DFT results

AuSiAs (space group C2, no. 5) was studied in DFT-r2SCAN (remark: signs depend on the cell's orientation), where its linear electrooptic coefficient r32 (electronic only) equals 2.31 pm/V, its linear electrooptic coefficient r43 (electronic only) equals 2.01 pm/V, its linear electrooptic coefficient r12 (electronic only) equals -1.66 pm/V, its linear electrooptic coefficient r61 (electronic only) equals -1.16 pm/V, its linear electrooptic coefficient r41 (electronic only) equals -0.55 pm/V and its linear electrooptic coefficient r63 (electronic only) equals 0.26 pm/V.

Ga3InN4 (space group P3m1, no. 156) was studied in DFT-r2SCAN (remark: signs depend on the cell's orientation), where its linear electrooptic coefficient r13 (electronic only) equals -0.43 pm/V, its linear electrooptic coefficient r51 (electronic only) equals -0.41 pm/V, its linear electrooptic coefficient r22 (electronic only) equals 0.69 pm/V and its linear electrooptic coefficient r33 (electronic only) equals -1.34 pm/V.

Within DFT-r2SCAN, ZnBe3O4 (space group I-42m) (remark: signs depend on the cell's orientation) is found to have a linear electrooptic coefficient r41 (electronic only) of -0.06 pm/V and a linear electrooptic coefficient r63 (electronic only) of -0.06 pm/V.

MoNa3O3F3 (space group R3, no. 146) was studied in DFT-r2SCAN (remark: signs depend on the cell's orientation), where its linear electrooptic coefficient r33 (electronic only) equals 1.69 pm/V, its linear electrooptic coefficient r13 (electronic only) equals 0.34 pm/V, its linear electrooptic coefficient r11 (electronic only) equals 0.10 pm/V, its linear electrooptic coefficient r41 (electronic only) equals 0.00 pm/V, its linear electrooptic coefficient r51 (electronic only) equals 0.38 pm/V and its linear electrooptic coefficient r22 (electronic only) equals -0.10 pm/V.

SnNaN (space group P63mc, no. 186) was studied in r²SCAN and r²SCAN+rVV10 (remark: signs depend on the cell's orientation), where its linear electrooptic coefficient r51 (electronic only) equals 0.95 pm/V, its linear electrooptic coefficient r33 (electronic only) equals -1.20 pm/V and its linear electrooptic coefficient r13 (electronic only) equals 0.60 pm/V.

Ca3Ga3NbSi2O14 (space group P321) was studied in DFT-r2SCAN (remark: signs depend on the cell's orientation), where its linear electrooptic coefficient r11 (electronic only) equals 0.36 pm/V and its linear electrooptic coefficient r41 (electronic only) equals 0.00 pm/V.

Within DFT-r2SCAN, chalcopyrite AgAlSe2 (space group I-42d) (remark: signs depend on the cell's orientation) is found to have a linear electrooptic coefficient r41 (electronic only) of -1.30 pm/V and a linear electrooptic coefficient r63 (electronic only) of -1.23 pm/V.

Within DFT-r2SCAN, Zr2As2O12S (space group Cc, no. 9) (remark: signs depend on the cell's orientation) is found to have a linear electrooptic coefficient r11 (electronic only) of 0.13 pm/V, a linear electrooptic coefficient r31 (electronic only) of 0.07 pm/V, a linear electrooptic coefficient r53 (electronic only) of 0.06 pm/V, a linear electrooptic coefficient r13 (electronic only) of 0.12 pm/V, a linear electrooptic coefficient r62 (electronic only) of -0.02 pm/V and a linear electrooptic coefficient r42 (electronic only) of -0.03 pm/V.

YSi3N5 (space group P212121, no. 19) was studied in DFT-r2SCAN (remark: signs depend on the cell's orientation), where its linear electrooptic coefficient r63 (electronic only) equals 0.20 pm/V, its linear electrooptic coefficient r52 (electronic only) equals 0.20 pm/V and its linear electrooptic coefficient r41 (electronic only) equals 0.20 pm/V.

Within DFT-r2SCAN, CrBi2O6 (space group Aea2, no. 41) (remark: signs depend on the cell's orientation) is found to have a linear electrooptic coefficient r33 (electronic only) of -0.87 pm/V, a linear electrooptic coefficient r51 (electronic only) of -0.02 pm/V, a linear electrooptic coefficient r13 (electronic only) of -0.02 pm/V, a linear electrooptic coefficient r23 (electronic only) of -0.64 pm/V and a linear electrooptic coefficient r42 (electronic only) of -0.70 pm/V.